Calculated properties

1. hexagonal IrO$_3$ (space group P6$_3$22, #182): DFT (r2SCAN) iridium 5d density of states at the Fermi energy per eV per iridium atom 1.03, oxygen 2p density of states at the Fermi energy per eV per oxygen atom 0.48
2. cubic Co$_7$Ge$_6$Hf$_4$ (space group Im$\bar{3}$m, #229): DFT (r2SCAN) hafnium 5d density of states at the Fermi energy per eV per hafnium atom 0.40, cobalt 3d density of states at the Fermi energy per eV per cobalt atom 0.56, germanium 4s density of states at the Fermi energy per eV per germanium atom 0.014, germanium 4p density of states at the Fermi energy per eV per germanium atom 0.11
3. tetragonal B$_2$Cr$_3$ (space group P4/mbm, #127): DFT (r2SCAN) chromium 3d density of states at the Fermi energy per eV per chromium atom 1.04, boron 2p density of states at the Fermi energy per eV per boron atom 0.062
4. orthorhombic MgSn (space group Pmmn, #59): DFT (r2SCAN) tin 5s density of states at the Fermi energy per eV per tin atom 0.070, tin 5p density of states at the Fermi energy per eV per tin atom 0.41
5. tetragonal AgMg$_2$Sn (space group P4/mmm, #123): DFT (r2SCAN) silver 4d density of states at the Fermi energy per eV per silver atom 0.048, tin 5s density of states at the Fermi energy per eV per tin atom 0.040, tin 5p density of states at the Fermi energy per eV per tin atom 0.59
6. ScMgCu4Sn2 (space group P4/mmm): DFT (r2SCAN) scandium 3d density of states at the Fermi energy per eV per scandium atom 0.73, copper 3d density of states at the Fermi energy per eV per copper atom 0.050, tin 5s density of states at the Fermi energy per eV per tin atom 0.022, tin 5p density of states at the Fermi energy per eV per tin atom 0.15
7. LaCuAl (space group P21/c): DFT (r2SCAN) lanthanum 5d density of states at the Fermi energy per eV per lanthanum atom 1.16, lanthanum 4f density of states at the Fermi energy per eV per lanthanum atom 0.095, copper 3d density of states at the Fermi energy per eV per copper atom 0.13, aluminum 3p density of states at the Fermi energy per eV per aluminum atom 0.55
8. tetragonal BIrLaRh$_2$ (space group P4/mmm, #123): DFT (r2SCAN) lanthanum 5d density of states at the Fermi energy per eV per lanthanum atom 0.085, lanthanum 4f density of states at the Fermi energy per eV per lanthanum atom 0.010, rhodium 4d density of states at the Fermi energy per eV per rhodium atom 0.99, iridium 5d density of states at the Fermi energy per eV per iridium atom 0.81, boron 2p density of states at the Fermi energy per eV per boron atom 0.048
9. monoclinic FePt$_2$Rh$_8$ (space group C2/m, #12): DFT (r2SCAN) iron 3d density of states at the Fermi energy per eV per iron atom 0.50, rhodium 4d density of states at the Fermi energy per eV per rhodium atom 1.22, platinum 5d density of states at the Fermi energy per eV per platinum atom 0.91
10. hexagonal Mo$_6$SrTe$_6$ (space group P$\bar{6}$, #174): r²SCAN+rVV10 strontium 4d density of states at the Fermi energy per eV per strontium atom 0.11, molybdenum 4d density of states at the Fermi energy per eV per molybdenum atom 0.24, tellurium 5s density of states at the Fermi energy per eV per tellurium atom 0.002, tellurium 5p density of states at the Fermi energy per eV per tellurium atom 0.049
11. triclinic Cl$_8$CoCsFe$_2$ (space group P$\bar{1}$, #2): r²SCAN+U+rVV10 cobalt 3d density of states at the Fermi energy per eV per cobalt atom 0.034, iron 3d density of states at the Fermi energy per eV per iron atom 2.96, chlorine 3p density of states at the Fermi energy per eV per chlorine atom 0.20
12. cubic AgCa$_2$Ge (space group Fm$\bar{3}$m, #225): DFT (r2SCAN) calcium 3d density of states at the Fermi energy per eV per calcium atom 0.42, silver 4d density of states at the Fermi energy per eV per silver atom 0.048, germanium 4s density of states at the Fermi energy per eV per germanium atom 0.015, germanium 4p density of states at the Fermi energy per eV per germanium atom 0.73